DFT results

Crystal & Space group & Theory & B$_{0}$ [GPa] \\
\hline
triclinic nickel palladium silicide (Ni$_{7}$PdSi$_{8}$) & P$\bar{1}$ & r²SCAN & 178 \\
Rb2LiRuH6 & P-3m1 & r²SCAN & 17 \\